* SnRh4Ca2Sb3 (space group P-4m2, #115): r2SCAN E_hull 40 meV per atom, atomization energy per atom 4.42 eV per atom, total density of states (TDOS) at EF 0.49 per eV per atom, γ_bare 11.5 mJ/(mol K²), ρ 7.69 g/cm^3, formation energy with SOC -0.735 eV per atom
* CaI2·2H2O (space group C2/m, #12): r2SCAN+rVV10 lattice vibrational entropy at 50 K 49.5 J/(mol K), lattice vibrational entropy at 100 K 105.3 J/(mol K), lattice vibrational entropy at 200 K 188.1 J/(mol K), lattice vibrational entropy at 298 K 246.6 J/(mol K), lattice vibrational entropy at 600 K 362.7 J/(mol K), lattice vibrational entropy at 1000 K 455.4 J/(mol K)
* a-Co0.77Ti0.1B0.13: r2SCAN (remark: a learned potential made the glass) vibrational entropy at 300 K 3.27 k_B per atom, zero point energy EZP 43.7 meV per atom
* CaMgPd2Si2 (space group P-3m1): PBEsol+DMFT Sommerfeld coefficient γ 5.922 mJ/(mol K²)